Calculated properties

Crystal; Space group; System; Theory; Remark; Result
forsterite (Mg2SiO4); -; Al replacing Si (AlSi), in the growth that favours it most; r2SCAN with HSE06 band edges; further charges may be stable; defect formation energy E^f for a mid-gap Fermi level 0.37 eV
Al2 S1 Si1; I-42d; -; GGA-PBEsol; -; static k value 13
Al1 Ba4 O8 Sb1; Cmmm; -; HSE; -; calculated bandgap 4.4 eV
Al3 Cu2 Pd1 Sc1 Zr2; Amm2; -; SOGGA; -; D(E) averaged from about 0.4 eV below to about 0.4 eV above E_F 0.668 states/eV per atom
B2 In1 Nb1 O6; Pmn2_1; holes; r2SCAN + spin-orbit coupling; -; "600 K Seebeck coefficient when doped to 1e+18 carriers per cubic centimeter 687 μV K⁻¹; 600 K Seebeck coefficient when doped to 1e+19 carriers per cubic centimeter 489 μV K⁻¹; 600 K Seebeck coefficient when doped to 1e+20 carriers per cubic centimeter 295 μV K⁻¹; 600 K Seebeck coefficient when doped to 1e+21 carriers per cubic centimeter 126 μV K⁻¹"
Ba1 Hf1 S6 U1; P-31c; -; r2SCAN+rVV10; -; "principal component of the electric field gradient at the barium site -1.17 ×10²¹ V/m²; (V_xx − V_yy)/V_zz at the Ba site 0.00; Ba NQCC (absolute value) 6.67 MHz; highest pure quadrupole resonance frequency of barium 3.34 MHz; principal component of the electric field gradient at the uranium site -9.01 ×10²¹ V/m²; (V_xx − V_yy)/V_zz at the U site 0.00"
As1 Sb1 Se3; P2_1/m; -; r2SCAN + spin-orbit coupling; The undoped crystal's own electrons and holes change the coefficient by 10 μV/K or more up to 10¹⁹ per cm³ at 600 K and up to 10²⁰ at 900 K, and the second set's often at heavier doping and lower temperature too. Those values, of which some even have their sign reversed, hang on the gap, and on giving electrons and holes the same relaxation time. r2SCAN usually makes a gap too narrow. HSE06 gives these bands a gap of 0.54 eV; "undoped electrical conductivity normalised by relaxation time τ (third principal axis, 300 K) 0.0031 ×10¹⁸ per Ω m s; undoped electrical conductivity normalised by relaxation time τ (third principal axis, 600 K) 0.22 ×10¹⁸ per Ω m s; undoped electrical conductivity normalised by relaxation time τ (third principal axis, 900 K) 1.2 ×10¹⁸ per Ω m s"
C1 N1 Zr4; I4_1md; -; r²SCAN; -; "lightness (L*) 70; redness (a*) 2; CIE b* 2; chroma C* 3"
Cr3 Mo1 N1; Pm-3m; -; r²SCAN; -; "volume-specific absorption cross-section σ_abs/V of a small sphere in H₂O (400–700 nm) 11 μm²/μm³; volume-specific absorption cross-section σ_abs/V of a small sphere in H₂O (700–1350 nm) 3.2 μm²/μm³"
Mg3 Sr2 Zn2; C2/m; -; r²SCAN; -; "plasma frequency ω_p 4.6 eV; r.m.s. band velocity at the Fermi level 0.57 ×10⁶ m/s; N_↑(E_F) + N_↓(E_F) 0.69 per eV per atom; λ_ep 0.46; electron-phonon coupling parameter for transport 0.46; energy below which phonons contribute 50% of the transport coupling constant λ_tr 12 meV"
Fe2 Pd1 Ti3; P4/mmm; -; LDA; -; D(E) averaged from about 0.2 eV below to about 0.2 eV above E_F 0.729 states/eV per atom
O8 Se2 Sr1 Tl2; R-3m; -; r²SCAN; -; "shear modulus of elasticity 8.9 GPa; Young's modulus of elasticity 24.7 GPa; Poisson's coefficient ν 0.39; crystal density 6.11 g cm⁻³; inverse volume compressibility 36.6 GPa; Ranganathan–Ostoja-Starzewski anisotropy index 2.3"
melt-quenched amorphous Si23Ge22S55; -; -; r2SCAN with HSE06's shift; a learned potential made the glass; n (λ = 1550 nm) 2.446
Al1 Gd3 O1; P-4m2; at 6 GPa; GGA-PBEsol; -; "unit-cell parameter a 4.629 Å; lattice constant c 4.632 Å; crystal density 8.612 g cm⁻³; mean nearest-neighbor separation 2.506 Å; d_min(Al–first shell) 3.270 Å; longest Al bond length in the first coordination shell 3.279 Å"
Ca1 O6 Sb1 Sr2; P2_1/c; -; r²SCAN; -; V/N 14 Å³/atom
Ge1 O1; Pca2_1; 2D slab, 2 layers; HSEsol; -; surface ionization potential (IP) 5.9 eV
RbTlUO4; I4mm; -; r²SCAN; -; electron effective mass in the ab plane 36 m_0
Ba2 N2 O11 Ti6; Cm; holes; r2SCAN + spin-orbit coupling; -; "900 K Seebeck coefficient when doped to 1e+18 carriers per cubic centimeter 755 μV K⁻¹; 900 K Seebeck coefficient when doped to 1e+19 carriers per cubic centimeter 557 μV K⁻¹; 900 K Seebeck coefficient when doped to 1e+20 carriers per cubic centimeter 358 μV K⁻¹; 900 K Seebeck coefficient when doped to 1e+21 carriers per cubic centimeter 154 μV K⁻¹"
C1 In5 N3 P1; Cm; -; GGA-PBEsol; doubtful: the cell and its end members may not have kept one structure; E_mix (ref. In5CN4 and In5CP4, both I4/m) 84.65 meV/atom
Se2 Th1; Pnma; -; r2SCAN + spin-orbit coupling; The undoped crystal's own electrons and holes change the coefficient by 10 μV/K or more up to 10¹⁸ per cm³ at 900 K, and the second set's often at heavier doping and lower temperature too. Those values hang on the gap, and on giving electrons and holes the same relaxation time. r2SCAN usually makes a gap too narrow. HSE06 gives these bands a gap of 1.03 eV; "600 K conductivity-to-relaxation-time ratio (undoped) 0.0016 ×10¹⁸ per Ω m s; 900 K conductivity-to-relaxation-time ratio (undoped) 0.042 ×10¹⁸ per Ω m s"
Cs2 Re2 S5; R-3c; -; r2SCAN+rVV10; -; "shear modulus of elasticity 15 GPa; Young's modulus of elasticity 37 GPa"
δ-Y2S3; P2_1/m; -; r²SCAN; -; "rms vibrational amplitude of Y in the a direction at 298 K 0.088 Å; rms vibrational amplitude of Y in the b direction at 298 K 0.084 Å; rms vibrational amplitude of yttrium in the c direction at 298 K 0.092 Å; rms vibrational amplitude of S in the a direction at 298 K 0.089 Å; rms vibrational amplitude of S in the b direction at 298 K 0.089 Å; rms vibrational amplitude of sulfur in the c direction at 298 K 0.091 Å"
Na6PtGe2; R-3m; -; r²SCAN; -; "principal component of the electric field gradient at the germanium site -15.3 ×10²¹ V/m²; (V_xx − V_yy)/V_zz at the Ge site 0.00; Ge NQCC (absolute value) 72.7 MHz; highest pure quadrupole resonance frequency of germanium 12.1 MHz"
Rh6 Sb1 Zn5; Immm; -; r²SCAN; -; formation enthalpy -0.5 eV per atom